DFT results

formula  symmetry  system  theory  result  experiment
Ni2Pa  Fd-3m, No. 227  -  PBEsol, quasi-harmonic to first order, at constant pressure, with the electrons' part, if any  constant-pressure heat capacity at 300 K calculated with PBEsol 76.8 J/(mol K)  -
CrFeCsF7  P21, No. 4  -  PET-OMat, harmonic (on a structure that the potential relaxed and DFT didn't)  ω_upper/ω_lower of the lowest phonon gap (MLIP, 1 if none) 1.07; zero-point energy from a machine-learned potential 47.7 meV per atom; vibrational entropy at 298 K by a learned potential 277 J/(mol K); harmonic heat capacity at 298 K by a learned potential 213 J/(mol K)  -
PbCa3Se4  Pm-3m, No. 221  -  GGA-PBEsol  mean linear thermal expansivity at 300 K 14.82 ppm/K; mean Gruneisen parameter ⟨γ⟩ (300 K) 1.562; constant-pressure heat capacity (Cp) at 300 K 196.40 J/(mol K); S_298.15 311.84 J/(mol K); refractive index difference n_e − n_o 0.000  -
La2YAl  Cmcm  -  PBEsol, harmonic, at constant volume  vibrational heat capacity at 298 K from PBEsol harmonic phonon calculations 96.8 J/(mol K)  -
ScCoCa3O6  R-3c, No. 167  element: Ca  a learned potential, harmonic, on a structure that the potential relaxed and DFT didn't  ω_upper/ω_lower of the lowest phonon gap (MLIP, 1 if none) 1; zero-point energy from a machine-learned potential 67.2 meV per atom; vibrational entropy at 298 K by a learned potential 186 J/(mol K); calcium phonon band centre from a machine-learned interatomic potential 233 cm-1; 1D u_rms (Ca, 298 K, ML potential) 0.069 Å  -
ZrPd2Si2  I4/mmm, No. 139  -  GGA-PBEsol  frequency of the lowest Γ-point optical mode (negative values denote imaginary frequencies) 75.33 cm-1; mean linear thermal expansivity at 300 K 9.320 ppm/K; mean Gruneisen parameter ⟨γ⟩ (300 K) 2.010; constant-pressure heat capacity (Cp) at 300 K 115.80 J/(mol K); S_298.15 150.20 J/(mol K)  -
half-Heusler CoTiSb  -  -  PET-OMAD-S (machine-learned potential)  frequency of the lowest Γ-point optical mode (negative values denote imaginary frequencies) 231.7 cm-1; mean linear thermal expansivity at 300 K 8.705 ppm/K; mean Gruneisen parameter ⟨γ⟩ (300 K) 1.656; constant-pressure heat capacity (Cp) at 300 K 69.69 J/(mol K); S_298.15 85.41 J/(mol K)  -
WCuCsSe4  I-4, No. 82  element: Cs  r2SCAN+rVV10, harmonic  band-edge frequency ratio f_upper/f_lower of the first phononic bandgap calculated with r2SCAN (1 if no gap exists) 1.11; zero-point energy (r2SCAN) 25.7 meV per atom; r²SCAN-calculated S_vib at 298 K 293.3 J/(mol K); average vibrational frequency of Cs (r2SCAN) 53 cm-1; cesium mean force constant ⟨F⟩ calculated with r2SCAN 23 N/m; r2SCAN rms vibrational amplitude of Cs per Cartesian direction at 0 K 0.0511 Å  -
RbCs2Cl3  P-3m1, No. 164  -  GGA-PBEsol  mean linear thermal expansivity at 300 K 51.29 ppm/K; mean Gruneisen parameter ⟨γ⟩ (300 K) 2.333; constant-pressure heat capacity (Cp) at 300 K 163.26 J/(mol K); S_298.15 301.32 J/(mol K)  -
SnRuSe  Pmn21  element: Sn  a learned potential, harmonic, on a structure that the potential relaxed and DFT didn't  ω_upper/ω_lower of the lowest phonon gap (MLIP, 1 if none) 1; zero-point energy from a machine-learned potential 33.7 meV per atom; vibrational entropy at 298 K by a learned potential 93.0 J/(mol K); tin phonon band centre from a machine-learned interatomic potential 146 cm-1; 1D u_rms (Sn, 298 K, ML potential) 0.069 Å  -
Al4CO4  Cmc21  -  PBEsol, quasi-harmonic to first order, at constant pressure, with the electrons' part, if any  constant-pressure heat capacity at 300 K calculated with PBEsol 145.8 J/(mol K)  -
Zn2NaRbP2  Pmma, No. 51  element: Na  PET-MAD, harmonic (on a structure that the potential relaxed and DFT didn't)  ω_upper/ω_lower of the lowest phonon gap (MLIP, 1 if none) 1.39; zero-point energy from a machine-learned potential 31.0 meV per atom; vibrational entropy at 298 K by a learned potential 213.0 J/(mol K); harmonic heat capacity at 298 K by a learned potential 139.8 J/(mol K); sodium phonon band centre from a machine-learned interatomic potential 103 cm-1; 1D u_rms (Na, 298 K, ML potential) 0.197 Å  -
C11b NbSi2  I4/mmm  -  PBEsol with the coupling to phonons  electronic specific heat coefficient γ 2.81 mJ/(mol K²)  NbSi2 (P6222): Sommerfeld coefficient = 3.45 mJ/(mol K²) (low-temperature specific heat)
Zn2MgN2  P-3m1, No. 164  temperature: 300  self-consistent phonons (a learned potential corrected by r2SCAN, on DFT's structure as the potential relaxed it when warm)  vibrational entropy at 300 K from SCPH with an r2SCAN-corrected machine-learning potential 112.5 J/(mol K); minimum T with no imaginary phonon modes (SCPH + r²SCAN-corrected MLIP) 0.0 K  -
Ti6AlGeH2  Fm-3m  double counting: fixed, kelvin: 600  PBEsol+DMFT at 600 K with a fixed double counting  magnetic-ion PDOS normalized to the total DOS at the poorer DMFT gap edge (0 when the gap is absent or determined by a wide band) 0.0 %; electronic heat capacity coefficient by DMFT 42 mJ/(mol K²)  -
LuRb2Si4O10F  P21/m, No. 11  -  r2SCAN, quasi-harmonic to first order, at constant pressure, with the electrons' part, if any  C_P (r²SCAN, T = 300 K) 311 J/(mol K)  -
Sr2PI  R-3m  -  PET-OMAD-S (machine-learned potential)  frequency of the lowest Γ-point optical mode (negative values denote imaginary frequencies) 59.19 cm-1; mean linear thermal expansivity at 300 K 21.70 ppm/K; in-plane (⊥ c) coefficient of linear thermal expansion at 300 K 12.52 ppm/K; c-axis coefficient of thermal expansion (CTE) at 300 K 40.08 ppm/K; mean Gruneisen parameter ⟨γ⟩ (300 K) 1.581; constant-pressure heat capacity (Cp) at 300 K 99.28 J/(mol K)  -
Ru4NbTa3Sb4  P-43m, No. 215  -  PET-OMAD-S (machine-learned potential)  mean linear thermal expansivity at 300 K 5.116 ppm/K; mean Gruneisen parameter ⟨γ⟩ (300 K) 1.339; constant-pressure heat capacity (Cp) at 300 K 284.9 J/(mol K); S_298.15 402.0 J/(mol K)  -
Y4Sb3P  Pm-3m, No. 221  -  GGA-PBEsol  mean linear thermal expansivity at 300 K 12.06 ppm/K; mean Gruneisen parameter ⟨γ⟩ (300 K) 1.715; constant-pressure heat capacity (Cp) at 300 K 194.80 J/(mol K); S_298.15 297.76 J/(mol K)  -
Ca4HF8  R-3m, No. 166  -  r2SCAN, harmonic, at constant volume  harmonic heat capacity at 298 K by r2SCAN 274 J/(mol K)  -
Ag  Fm-3m, No. 225  -  GGA-PBEsol  mean linear thermal expansivity at 300 K 16.68 ppm/K; mean Gruneisen parameter ⟨γ⟩ (300 K) 2.445; constant-pressure heat capacity (Cp) at 300 K 25.31 J/(mol K); S_298.15 41.22 J/(mol K)  linear thermal expansion coefficient = 19.7 10⁻⁶/K (fcc, 293 to 313 K), Grüneisen parameter = 2.4 (fcc, 298 K, from expansion, compressibility and heat capacity), heat capacity = 25.6 J/(mol K), standard entropy = 10.2 cal/(mol K) (298 K, heat capacity integration)
Ga4AuCuLa2  Amm2, No. 38  -  PBEsol, harmonic  top-to-bottom frequency ratio of the lowest-lying gap in the PBEsol phonon spectrum (1 when there is no gap) 1.07; zero-point vibrational energy calculated with PBEsol 23.4 meV per atom; S_vib (298 K, PBEsol) 324.8 J/(mol K); vibrational heat capacity at 298 K from PBEsol harmonic phonon calculations 192.8 J/(mol K)  -
Sn20Cu3K4  R3, No. 146  element: K  a learned potential, harmonic, at constant volume, on a structure that the potential relaxed and DFT didn't  harmonic heat capacity at 298 K by a learned potential 656 J/(mol K)  -
Ag2CaGe2  I4/mmm, No. 139  element: Ca  a learned potential, harmonic, at constant volume, on a structure that the potential relaxed and DFT didn't  harmonic heat capacity at 298 K by a learned potential 120.0 J/(mol K)  -
AlB2-type ScB2  -  at 5 GPa  PET-OMAD-S (machine-learned potential)  S_298.15 33.42 J/(mol K)  -
Y2ScPt3  Immm  -  PBEsol, quasi-harmonic to first order, at constant pressure  constant-pressure heat capacity at 300 K calculated with PBEsol 149.4 J/(mol K)  -
Na3Sc4Ti2O8  R-3m  element: Ti  PET-MAD, harmonic (on a structure that the potential relaxed and DFT didn't)  ω_upper/ω_lower of the lowest phonon gap (MLIP, 1 if none) 1; zero-point energy from a machine-learned potential 60.0 meV per atom; vibrational entropy at 298 K by a learned potential 314 J/(mol K); harmonic heat capacity at 298 K by a learned potential 343 J/(mol K); titanium phonon band centre from a machine-learned interatomic potential 225 cm-1; 1D u_rms (Ti, 298 K, ML potential) 0.068 Å  -
rutile GeO2  -  at 4 GPa  PET-OMAD-S (machine-learned potential)  S_298.15 42.36 J/(mol K)  GeO2 (tetragonal, P42/mnm) at ambient pressure: standard entropy = 39.71 J/(mol K) (298 K)
TaZrLaO6  P321, No. 150  -  r2SCAN, harmonic, at constant volume  harmonic heat capacity at 298 K by r2SCAN 174.6 J/(mol K)  -
Ni3B  Pnma, No. 62  double counting: fixed, kelvin: 600  PBEsol+DMFT at 600 K with a fixed double counting, paramagnetic  DMFT bandgap E_g in the PM phase 0.0 eV; DMFT mass renormalization 1.5; Sommerfeld parameter γ per f.u. in dynamical mean-field theory (DMFT) 8.4 mJ/(mol K²); largest long-lived local moment along one axis in paramagnetic DMFT 0.1 μ_B; largest single-axis instantaneous local moment from dynamical mean-field theory 1.04 μ_B  Ni3B (Pnma): band gap = 0 eV (a metal, no gap), Sommerfeld coefficient = 11.2 mJ/(mol K²) (single crystal)
Be3CdTe4  I-42m, No. 121  -  PET-MAD, harmonic (on a structure that the potential relaxed and DFT didn't)  ω_upper/ω_lower of the lowest phonon gap (MLIP, 1 if none) 1.91; zero-point energy from a machine-learned potential 41.0 meV per atom; vibrational entropy at 298 K by a learned potential 255.2 J/(mol K); harmonic heat capacity at 298 K by a learned potential 176.0 J/(mol K)  -
CdKSb  P4/nmm, No. 129  element: K  a learned potential, harmonic, on a structure that the potential relaxed and DFT didn't  ω_upper/ω_lower of the lowest phonon gap (MLIP, 1 if none) 1; zero-point energy from a machine-learned potential 18.5 meV per atom; vibrational entropy at 298 K by a learned potential 135.9 J/(mol K); potassium phonon band centre from a machine-learned interatomic potential 111 cm-1; 1D u_rms (K, 298 K, ML potential) 0.143 Å  -